| formula | symmetry | theory | result |
|---|---|---|---|
| CuCrF6 | R-3 | r2SCAN+U | largest atomic magnetic moment 2.18 μB; magnetization 0.13 T |
| Ti3Tc | Fm-3m, No. 225 | r²SCAN | largest atomic magnetic moment 1.16 μB; magnetization 0.52 T; magnitude of the spin polarization at the Fermi level 14 % |